First-principles data

Formula & Symmetry & Case & Functional & Remark & Result \\
\hline
hexagonal EuHg$_{3}$ & P6$_{3}$/mmc & migration of the mercury vacancy, path: the easiest & r2SCAN on a learned potential's paths & - & migration energy barrier 0.31 eV \\
rutile GeO$_{2}$ & P4$_{2}$/mnm & Na$_{\mathrm{i}}$ diffusion, charge state +1 & hybrid DFT (HSE06) & - & energy barrier for migration along [0 0 1] 0.21 eV \\
wurtzite BeO & P6$_{3}$mc & Ni$_{\mathrm{i}}$ diffusion, charge state +2, unpaired electrons: 2 & DFT (r2SCAN) & - & migration energy for two-dimensional diffusion in the (0 0 1) plane 1.36 eV; migration barrier ΔE$_{m}$ in all three dimensions (upper limit) 1.68 eV \\
3C-CSi & F$\bar{4}$3m & Sn$_{\mathrm{i}}$ diffusion, charge state +4 & hybrid DFT (HSE06) & - & 3D migration barrier 4.99 eV \\
polar orthorhombic HfO$_{2}$ & - & Ag$_{\mathrm{i}}$ diffusion, charge state 0, unpaired electrons: 1 & hybrid DFT (HSE06) & this method missed its lab check & migration energy barrier in the [0 0 1] direction 1.20 eV \\
tetragonal BCo$_{2}$ & I4/mcm & migration of the cobalt vacancy, path: the easiest & r2SCAN on a learned potential's paths & - & migration energy barrier 1.55 eV \\
Ge & Fd-3m & Al migration by the interstitial mechanism, diamond-cubic, charge +1 & DFT (r2SCAN) & - & 3D migration barrier 1.08 eV \\
wurtzite OZn & P6$_{3}$mc & Zr$_{\mathrm{i}}$ diffusion, charge state +4 & hybrid DFT (HSE06) & In r2SCAN another form that isn't compact lies up to 0.4 eV below the one that the barrier counts from & migration energy for two-dimensional diffusion in the (0 0 1) plane 1.50 eV \\
Si3N4 & - & O migration by the vacancy mechanism, β-phase, on N's site, paired with a vacancy of N, charge +2 & RPA+ on HSE06's orbitals & At the highest saddle the closed shell isn't the lowest electronic state; this method missed its lab check & migration energy barrier in the [0 0 1] direction 5.25 eV \\
monoclinic O$_{2}$Zr & - & migration of the N$_{\mathrm{O}}$–V$_{\mathrm{O}}$ pair, charge state +1 & RPA+ on r2SCAN's orbitals & this method missed its lab check & barrier height for (1 0 0) in-plane migration 2.16 eV \\
Al2O3 & - & K migration by the interstitial mechanism, θ-phase, charge +1 & RPA+ on HSE06's orbitals & this method missed its lab check & migration energy barrier in the [0 1 0] direction 0.76 eV \\
SiGe & - & Fe migration by the interstitial mechanism, ordered zinc-blende, charge +1, unpaired electrons: 3 & hybrid DFT (HSE06) & The search reached its limit of time before it had tried every likely hop, so a lower path is likelier than usual & 3D migration barrier 0.64 eV \\
zinc-blende InP & - & Pt$_{\mathrm{i}}$ diffusion, charge state +1, unpaired electrons: 1 & CCSD(T) embedded in RPA+ & The program warned of lost_moment & 3D migration barrier 0.97 eV \\
RbCl & - & Cl migration by the vacancy mechanism, rock-salt, charge +1 & CCSD(T) embedded in RPA+ & - & migration energy for a nearest-neighbour jump of 4.68 Å 0.69 eV \\
ordered ferroelectric Hf$_{0.5}$Zr$_{0.5}$O$_{2}$ & - & C$_{\mathrm{i}}$ diffusion, charge state +4 & RPA+ on r2SCAN's orbitals & this method missed its lab check & migration energy barrier in the [1 0 0] direction 0.94 eV \\
tetragonal O$_{3}$SrTi & - & migration of the oxygen vacancy, charge state +2 & DFT (r2SCAN) & not checked against measurements & migration energy for a nearest-neighbour jump of 2.77 Å 0.52 eV \\
anatase O$_{2}$Ti & I4$_{1}$/amd & In$_{\mathrm{i}}$ diffusion, charge state +3 & DFT (r2SCAN) & - & 3D migration barrier 0.90 eV \\
wurtzite AlN & P6$_{3}$mc & Br$_{\mathrm{i}}$ diffusion, charge state -1 & hybrid DFT (HSE06) & r2SCAN's barrier changed by +0.30 eV from the smaller supercell to the larger, so it may not be converged in the cell's size & migration energy for two-dimensional diffusion in the (0 0 1) plane 1.22 eV \\
zinc-blende GaSb & - & Si$_{\mathrm{i}}$ diffusion, charge state +2 & DFT (r2SCAN) & - & 3D migration barrier 1.35 eV \\
rutile O$_{2}$Sn & P4$_{2}$/mnm & Cl$_{\mathrm{i}}$ diffusion, charge state +1 & DFT (r2SCAN) & - & energy barrier for migration along [0 0 1] 0.65 eV; migration barrier ΔE$_{m}$ in all three dimensions (upper limit) 1.13 eV \\
β-Ga$_{2}$O$_{3}$ & C2/m & Br$_{\mathrm{i}}$ diffusion, charge state -1 & hybrid DFT (HSE06) & In r2SCAN a form with the displaced host atom further from the guest, or the host further rearranged, lies up to 0.2 eV below the lowest compact form & energy barrier for migration along [0 1 0] 0.70 eV \\
ordered crystalline GaInO$_{4}$Zn & - & W$_{\mathrm{i}}$ diffusion, charge state +4 & RPA+ on HSE06's orbitals & In r2SCAN a form with the displaced host atom further from the guest, or the host further rearranged, lies up to 0.8 eV below the lowest compact form; this method missed its lab check & migration energy barrier in the [0 1 0] direction 1.25 eV \\
wurtzite GaN & - & Li$_{\mathrm{i}}$ diffusion, charge state +1 & CCSD(T) embedded in RPA+ & this method missed its lab check & migration energy barrier in the [0 0 1] direction 1.21 eV \\
fcc Rh & Fm$\bar{3}$m & migration of the Sn$_{\mathrm{Rh}}$–V$_{\mathrm{Rh}}$ pair & DFT (r2SCAN) & - & 3D migration barrier 2.04 eV; max. E$_{TS}$ over solute jumps 0.89 eV; activation energy of diffusion 3.55 eV; formation energy ΔE$_{f}$ per vacancy 1.81 eV; E$_{b}$ (solute–vacancy, positive = attractive) 0.30 eV \\